trigonal barium yttrium palladium phosphide (BaYPd2P2) in P-3m1 / DFT-r2SCAN / absorption of a small sphere in water (400 to 700 nm): 23 μm²/μm³ / absorption of a small sphere in water (700 to 1350 nm): 7.9 μm²/μm³
tetragonal barium palladium silver antimonide (BaPdAgSb2) in P4/nmm / r2SCAN+rVV10 / absorption of a small sphere in water (400 to 700 nm): 23 μm²/μm³ / absorption of a small sphere in water (700 to 1350 nm): 7.9 μm²/μm³
monoclinic yttrium rhodium indium germanide (Y4Rh2InGe4) in C2/m / DFT-r2SCAN / absorption of a small sphere in water (400 to 700 nm): 13 μm²/μm³ / absorption of a small sphere in water (700 to 1350 nm): 4.8 μm²/μm³
tetragonal EuMo2Ge2N in P4/mmm / DFT-r2SCAN / absorption of a small sphere in water (400 to 700 nm): 12 μm²/μm³ / absorption of a small sphere in water (700 to 1350 nm): 5.6 μm²/μm³
tetragonal VCrRh2 intermetallic in P4/mmm / DFT-r2SCAN / absorption of a small sphere in water (400 to 700 nm): 8.4 μm²/μm³ / absorption of a small sphere in water (700 to 1350 nm): 2.4 μm²/μm³
orthorhombic ordered Mg0.5Zn0.5Ga2 in Pmmm / DFT-r2SCAN / absorption of a small sphere in water (400 to 700 nm): 3.6 μm²/μm³ / absorption of a small sphere in water (700 to 1350 nm): 1.2 μm²/μm³
hexagonal Sc3Sn intermetallic in P63/mmc / DFT-r2SCAN / absorption of a small sphere in water (400 to 700 nm): 18 μm²/μm³ / absorption of a small sphere in water (700 to 1350 nm): 6.5 μm²/μm³
MgZn2In in Amm2 / DFT-r2SCAN / absorption of a small sphere in water (400 to 700 nm): 5.8 μm²/μm³ / absorption of a small sphere in water (700 to 1350 nm): 2.0 μm²/μm³
tetragonal Y2Cu2Bi intermetallic in P4/mbm / DFT-r2SCAN / absorption of a small sphere in water (400 to 700 nm): 15 μm²/μm³ / absorption of a small sphere in water (700 to 1350 nm): 4.8 μm²/μm³
NiRhAuSn in F-43m / DFT-r2SCAN / absorption of a small sphere in water (400 to 700 nm): 20 μm²/μm³ / absorption of a small sphere in water (700 to 1350 nm): 7.4 μm²/μm³
Ba2Cu2In in C2/c / DFT-r2SCAN / absorption of a small sphere in water (400 to 700 nm): 29 μm²/μm³ / absorption of a small sphere in water (700 to 1350 nm): 4.8 μm²/μm³
hexagonal lanthanum zinc germanide (LaZnGe) in P63/mmc / DFT-r2SCAN / absorption of a small sphere in water (400 to 700 nm): 13 μm²/μm³ / absorption of a small sphere in water (700 to 1350 nm): 3.8 μm²/μm³
monoclinic strontium silver germanide (Sr3Ag4Ge2) in C2/m / DFT-r2SCAN / absorption of a small sphere in water (400 to 700 nm): 33 μm²/μm³ / absorption of a small sphere in water (700 to 1350 nm): 5.4 μm²/μm³
orthorhombic niobium tungsten molybdenum sulfide (NbW2MoS8) in Pmm2 / r2SCAN+rVV10 / absorption of a small sphere in water (400 to 700 nm): 3.5 μm²/μm³ / absorption of a small sphere in water (700 to 1350 nm): 1.0 μm²/μm³
orthorhombic SrPt intermetallic in Pnma / DFT-r2SCAN / absorption of a small sphere in water (400 to 700 nm): 16 μm²/μm³ / absorption of a small sphere in water (700 to 1350 nm): 5.0 μm²/μm³
cubic MnFeIrGa intermetallic in F-43m / DFT-r2SCAN / absorption of a small sphere in water (400 to 700 nm): 11 μm²/μm³ / absorption of a small sphere in water (700 to 1350 nm): 5.3 μm²/μm³
tetragonal lanthanum zinc telluride (La5ZnTe4) in I4/m / r2SCAN+rVV10 / absorption of a small sphere in water (400 to 700 nm): 20 μm²/μm³ / absorption of a small sphere in water (700 to 1350 nm): 13 μm²/μm³
Ti3Zn4Al2 in C2/m / DFT-r2SCAN / absorption of a small sphere in water (400 to 700 nm): 16 μm²/μm³ / absorption of a small sphere in water (700 to 1350 nm): 5.9 μm²/μm³
MgRh2Ga in Fm-3m / DFT-r2SCAN / absorption of a small sphere in water (400 to 700 nm): 19 μm²/μm³ / absorption of a small sphere in water (700 to 1350 nm): 7.7 μm²/μm³
cubic NbMnCo2 intermetallic in Fm-3m / DFT-r2SCAN / absorption of a small sphere in water (400 to 700 nm): 6.8 μm²/μm³ / absorption of a small sphere in water (700 to 1350 nm): 5.1 μm²/μm³
La2Au3Ge in Fmmm / DFT-r2SCAN / absorption of a small sphere in water (400 to 700 nm): 23 μm²/μm³ / absorption of a small sphere in water (700 to 1350 nm): 6.3 μm²/μm³
hexagonal zirconium rhodium arsenide (Zr6RhAs2) in P-62m / DFT-r2SCAN / absorption of a small sphere in water (400 to 700 nm): 15 μm²/μm³ / absorption of a small sphere in water (700 to 1350 nm): 3.9 μm²/μm³
BaPt3In4 in R-3m / DFT-r2SCAN / absorption of a small sphere in water (400 to 700 nm): 23 μm²/μm³ / absorption of a small sphere in water (700 to 1350 nm): 4.5 μm²/μm³
monoclinic Ba2CuZn2 intermetallic in C2/m / DFT-r2SCAN / absorption of a small sphere in water (400 to 700 nm): 37 μm²/μm³ / absorption of a small sphere in water (700 to 1350 nm): 5.3 μm²/μm³
cubic gadolinium nickel oxide (GdNi7O12) in Im-3 / r2SCAN+U / absorption of a small sphere in water (400 to 700 nm): 22 μm²/μm³ / absorption of a small sphere in water (700 to 1350 nm): 13 μm²/μm³
Y3TaRu4 in P4/mmm / DFT-r2SCAN / absorption of a small sphere in water (400 to 700 nm): 14 μm²/μm³ / absorption of a small sphere in water (700 to 1350 nm): 5.9 μm²/μm³
orthorhombic YFeIr intermetallic in Imma / DFT-r2SCAN / absorption of a small sphere in water (400 to 700 nm): 13 μm²/μm³ / absorption of a small sphere in water (700 to 1350 nm): 5.0 μm²/μm³
tetragonal Ti2TaZn3 intermetallic in P4/mmm / DFT-r2SCAN / absorption of a small sphere in water (400 to 700 nm): 15 μm²/μm³ / absorption of a small sphere in water (700 to 1350 nm): 6.1 μm²/μm³
orthorhombic vanadium molybdenum boride (VMoB2) in Pmc21 / DFT-r2SCAN / absorption of a small sphere in water (400 to 700 nm): 14 μm²/μm³ / absorption of a small sphere in water (700 to 1350 nm): 5.2 μm²/μm³
PrTe2Se in Cmcm / r2SCAN+rVV10 / absorption of a small sphere in water (400 to 700 nm): 30 μm²/μm³ / absorption of a small sphere in water (700 to 1350 nm): 1.1 μm²/μm³
orthorhombic La3Au2In9 intermetallic in Immm / DFT-r2SCAN / absorption of a small sphere in water (400 to 700 nm): 13 μm²/μm³ / absorption of a small sphere in water (700 to 1350 nm): 4.0 μm²/μm³
orthorhombic HfRh intermetallic in Pnma / DFT-r2SCAN / absorption of a small sphere in water (400 to 700 nm): 12 μm²/μm³ / absorption of a small sphere in water (700 to 1350 nm): 5.6 μm²/μm³